DFT-PBEsol run on Hf3Ti2Ta7Au3 (space group Cmmm) finished: volume of the unit cell = 1077 Å³, number of formula units Z = 4, volume per atom = 17.95 Å³
rev-vdW-DF2 run on SnPt2MoS8 (space group P2/m) finished: unit-cell volume (12 atoms) = 235.7 Å³, volume per atom = 19.64 Å³
PBE+D3(BJ) run on Ba2C (space group R-3m) finished: volume of the unit cell (hexagonal axes) = 310.1 Å³, number of formula units Z = 3, volume per atom = 34.45 Å³
DFT-PBEsol run on SnGe (space group I-4m2) finished: unit-cell volume = 90.04 Å³, number of formula units Z = 2
DFT-PBEsol run on PbGeC2 (space group P-4m2) finished: unit cell volume = 59.08 Å³, number of formula units Z = 1
DFT-r2SCAN run on WCr7 (space group R-3m) finished: cell volume (hexagonal axes, 48 atoms) = 637.4 Å³, volume per atom = 13.28 Å³
DFT-PBEsol run on MnCdSe2 (space group R-3m) finished: unit cell volume (hexagonal axes, Z = 3) = 247.7 Å³
r2SCAN+rVV10 run on SiTe2Se2 (space group P31) finished: unit cell volume = 1032 Å³, number of formula units Z = 6
MACE-MPA-0 (machine-learned potential) run on Ge2InTaO6 (space group P4/mmm) finished: unit cell volume = 137.9 Å³, number of atoms in the cell = 10, volume per atom = 13.79 Å³
DFT-r2SCAN run on Na12Si3N8 (space group C2) finished: unit cell volume = 638.5 Å³, number of formula units Z = 2
SCAN+rVV10 run on Rb2AgNbO4 (space group I-4) finished: unit cell volume = 303.2 Å³, number of formula units Z = 2, volume per atom = 18.95 Å³
r2SCAN+rVV10 run on TlIn2UBr8 (space group P2/m) finished: volume of the conventional unit cell = 435.8 Å³, number of atoms in the cell = 12, volume per atom = 36.32 Å³
DFT-PBEsol run on Sn6Ge8Si5C (space group Pm) finished: conventional cell volume = 481.9 Å³, number of atoms in the cell = 20
DFT-r2SCAN run on WGe2 (space group P6222) finished: cell volume V (9 atoms) = 135.6 Å³
DFT-r2SCAN run on Ag3Sc2InSe6 (space group C2/m) finished: cell volume (24 atoms) = 646.2 Å³
DFT-r2SCAN run on CoAu2Sn4 (space group C2/m) finished: volume of the conventional unit cell (Z = 2) = 302.4 Å³, volume per atom = 21.60 Å³
DFT-HSE06 run on AlPdNiIn (space group F-43m) finished: unit cell volume = 237.1 Å³, number of atoms in the cell = 16, volume per atom = 14.82 Å³
DFT-r2SCAN run on UTaC2 (space group P63/mmc) finished: unit-cell volume = 103.0 Å³, number of formula units Z = 2
DFT (LDA) run on RuAl (space group P42/mmc) finished: unit cell volume = 108.7 Å³, number of formula units Z = 4, volume per atom = 13.58 Å³
DFT (LDA) run on LaCu2 (space group P6/mmm) finished: unit cell volume (3 atoms) = 57.56 Å³, volume per atom = 19.19 Å³
PET-MAD-S 1.6 (machine-learned potential) run on SMoO6 (space group P4/n) finished: cell volume = 196.5 Å³, number of formula units Z = 2
DFT-r2SCAN run on Ag2In2Se3S (space group Pc) finished: cell volume V = 434.8 Å³, number of atoms in the cell = 16
DFT-HSE06 run on PbLaAgSeTe2 (space group Cmcm) finished: volume of the unit cell (24 atoms) = 723.7 Å³
GFN1-xTB (tight binding) run on B2NP (space group P-6m2) (remark: doubtful: it relaxed to a cell whose proportions differ from the given one's by over 8%) finished: volume of the conventional unit cell = 46.94 Å³, number of formula units Z = 1, volume per atom = 11.74 Å³